DFT results

Calculations on Mn2ZrP2 (space group #139) with SevenNet-l3i5 (machine-learned potential) (remark: doubtful: it relaxed to a cell whose proportions differ from the given one's by over 8%) yield a shear modulus (VRH average) of 54.79 GPa, an aggregate Young's modulus Y (VRH) of 150.4 GPa, a second-order elastic constant C11 of 264.5 GPa, a second-order elastic constant C12 of 170.9 GPa, a second-order elastic constant C13 of 159.0 GPa and a second-order elastic constant C33 of 260.5 GPa.
Calculations on gadolinium arsenide (space group #225) with r2SCAN+rVV10 yield a PDOS(EF) of gadolinium 5d orbitals per eV per atom of Gd of 0.074, a PDOS(EF) of gadolinium 4f orbitals per eV per atom of Gd of 0.012, a PDOS(EF) of arsenic 4s orbitals per eV per atom of As of 0.00 and a PDOS(EF) of arsenic 4p orbitals per eV per atom of As of 0.074.